MACE-MPA-0 (machine-learned potential) gives Ni8Li [I4/mmm] a cell volume of 197.5 Å³, a number of formula units Z of 2 and a volume per atom of 10.97 Å³. r2SCAN+U predicts that CuNbO3 [R3c] has a unit-cell volume (hexagonal axes) of 335.1 Å³ and a number of formula units Z of 6. r2SCAN meta-GGA predicts that SrMgRh [P-62m] has a unit cell volume (9 atoms) of 208.3 Å³. r2SCAN meta-GGA predicts that B2 YAg has a unit cell volume of 47.63 Å³, a number of atoms in the cell of 2 and a volume per atom of 23.82 Å³. PET-OMat-S (machine-learned potential) gives NdZnIn3 [I4mm] a conventional cell volume (Z = 2) of 250.7 Å³. DFT-LDA predicts that HfB [Cmcm] has a unit cell volume (8 atoms) of 99.23 Å³ and a volume per atom of 12.40 Å³. r2SCAN meta-GGA gives K2HfO3 [Cmc21] a volume of the conventional unit cell (Z = 4) of 423.6 Å³. SevenNet-l3i5 (machine-learned potential) gives Zr5W3 [P4/mmm] (remark: doubtful: it relaxed to a cell whose proportions differ from the given one's by over 8%) a cell volume V of 162.8 Å³, a number of atoms in the cell of 8 and a volume per atom of 20.35 Å³. PET-OMat-S (machine-learned potential) gives ZrNb6N7 [R-3m] a unit-cell volume (hexagonal axes) of 471.0 Å³ and a number of atoms in the cell of 42. DFT (PBEsol) gives YAuOS [Cmme] a volume of the conventional unit cell (Z = 4) of 273.3 Å³. r2SCAN+rVV10 gives PBr3 [Pnma] a cell volume V (Z = 4) of 505.3 Å³. SCAN predicts that cubic perovskite PbSnO3 [Pm-3m] has a unit cell volume of 66.99 Å³ and a number of formula units Z of 1. r2SCANh gives Ag8Zn4MnSc3F28 [Pm] a unit cell volume (44 atoms) of 604.6 Å³. r2SCAN meta-GGA predicts that La4NiTi2N7 [Immm] has a cell volume of 425.3 Å³ and a number of atoms in the cell of 28. PBE+D3(BJ) predicts that trigonal Te [P3221] has a unit-cell volume (3 atoms) of 96.41 Å³. PBE+D3(BJ) gives CuO2 [Cmcm] a unit cell volume (Z = 4) of 112.8 Å³.